Simulation summary

| crystal | symmetry | functional | cell volume V [Å³] | number of formula units Z |
|---|---|---|---|---|
| TaRu$_{2}$Cu | Fm-3m, No. 225 | BEEF-vdW | 234.0 | 4 |